triclinic C20H28N2O4 (space group P-1) | r2SCAN+rVV10 | C 2p electron count per atom (filled states) 2.8 | band center ε_2p − E_VBM of occupied C states -4.91 eV | H 1s electron count per atom (filled states) 0.6 | band center ε_1s − E_VBM of occupied H states -5.87 eV | O 2p electron count per atom (filled states) 4.7 | band center ε_2p − E_VBM of occupied O states -2.77 eV
triclinic Ni1 O8 V3 (space group P1) | r2SCAN+U | Ni 3d electron count per atom (filled states) 8.1 | band center ε_3d − E_VBM of occupied Ni states -3.19 eV | V 3d electron count per atom (filled states) 2.9 | band center ε_3d − E_VBM of occupied V states -4.42 eV | O 2p electron count per atom (filled states) 4.8 | band center ε_2p − E_VBM of occupied O states -3.90 eV
cubic Al1 Pd1 Rh1 Zr1 (space group F-43m) | r2SCAN | Al 3p electron count per atom (filled states) 2.3 | occupied Al 3p band centre relative to EF -3.40 eV
cubic Cu2 In1 (space group Fd-3m) | r2SCAN | Cu 3d electron count per atom (filled states) 9.8 | occupied Cu 3d band centre relative to EF -3.01 eV | In 5s electron count per atom (filled states) 1.2 | occupied In 5s band centre relative to EF -5.91 eV | In 5p electron count per atom (filled states) 2.5 | occupied In 5p band centre relative to EF -3.96 eV
monoclinic Gd2 Mg1 O6 Ti1 (space group P21/c) | r2SCAN | O 2p electron count per atom (filled states) 5.0 | band center ε_2p − E_VBM of occupied O states -1.82 eV
AgCu3Co4O12 (space group Im-3) | r2SCAN+U | O 2p electron count per atom (filled states) 4.9 | occupied O 2p band centre relative to EF -3.77 eV
orthorhombic In4 Pt1 Rh1 Y2 (space group Amm2) | r2SCAN | Y 4d electron count per atom (filled states) 2.0 | occupied Y 4d band centre relative to EF -2.42 eV | Rh 4d electron count per atom (filled states) 8.5 | occupied Rh 4d band centre relative to EF -2.25 eV | Pt 5d electron count per atom (filled states) 9.0 | occupied Pt 5d band centre relative to EF -3.51 eV
monoclinic As4 Hf1 Ni2 Pd2 Zr2 (space group Pm) | r2SCAN | Pd 4d electron count per atom (filled states) 9.2 | occupied Pd 4d band centre relative to EF -3.71 eV | As 4s electron count per atom (filled states) 1.5 | occupied As 4s band centre relative to EF -12.10 eV | As 4p electron count per atom (filled states) 3.8 | occupied As 4p band centre relative to EF -4.23 eV
Ba2Mg7F18 (space group P-1) | r2SCAN | Ba 5p electron count per atom (filled states) 6.0 | band center ε_5p − E_VBM of occupied Ba states -8.32 eV | F 2p electron count per atom (filled states) 5.8 | band center ε_2p − E_VBM of occupied F states -1.33 eV
monoclinic Ge3 La3 Ni1 (space group C2/m) | r2SCAN | La 5d electron count per atom (filled states) 2.2 | occupied La 5d band centre relative to EF -2.06 eV | La 4f electron count per atom (filled states) 0.2 | occupied La 4f band centre relative to EF -1.54 eV | Ni 3d electron count per atom (filled states) 8.8 | occupied Ni 3d band centre relative to EF -1.76 eV
orthorhombic Cu1 Ho1 O3 (space group Pbcm) | r2SCAN | Ho 5d electron count per atom (filled states) 1.2 | band center ε_5d − E_VBM of occupied Ho states -2.94 eV | Cu 3d electron count per atom (filled states) 9.0 | band center ε_3d − E_VBM of occupied Cu states -3.03 eV | O 2p electron count per atom (filled states) 4.9 | band center ε_2p − E_VBM of occupied O states -2.39 eV
Sn3(P2O7)2 (space group P-1) | r2SCAN+rVV10 | Sn 5s electron count per atom (filled states) 1.3 | band center ε_5s − E_VBM of occupied Sn states -3.94 eV | Sn 5p electron count per atom (filled states) 1.0 | band center ε_5p − E_VBM of occupied Sn states -4.69 eV | P 3p electron count per atom (filled states) 1.1 | band center ε_3p − E_VBM of occupied P states -6.47 eV
Y5AgSe8 (space group F-43m) | r2SCAN+rVV10 | Ag 4d electron count per atom (filled states) 9.9 | band center ε_4d − E_VBM of occupied Ag states -2.55 eV | Y 4d electron count per atom (filled states) 1.7 | Se 4p electron count per atom (filled states) 4.8 | band center ε_4p − E_VBM of occupied Se states -1.91 eV
triclinic C13H16O4 (space group P-1) | r2SCAN+rVV10 | C 2p electron count per atom (filled states) 2.7 | band center ε_2p − E_VBM of occupied C states -5.32 eV | H 1s electron count per atom (filled states) 0.6 | band center ε_1s − E_VBM of occupied H states -5.65 eV | O 2p electron count per atom (filled states) 4.4 | band center ε_2p − E_VBM of occupied O states -4.90 eV
Ca6Au2NS (space group P21/c) | r2SCAN+rVV10 | Au 5d electron count per atom (filled states) 9.9 | occupied Au 5d band centre relative to EF -4.57 eV | N 2p electron count per atom (filled states) 4.9 | occupied N 2p band centre relative to EF -2.40 eV | S 3p electron count per atom (filled states) 5.4 | occupied S 3p band centre relative to EF -4.02 eV
hexagonal In1 S1 (space group P63/mmc) | r2SCAN+rVV10 | In 5s electron count per atom (filled states) 1.1 | band center ε_5s − E_VBM of occupied In states -5.67 eV | In 5p electron count per atom (filled states) 1.6 | S 3p electron count per atom (filled states) 4.6 | band center ε_3p − E_VBM of occupied S states -2.91 eV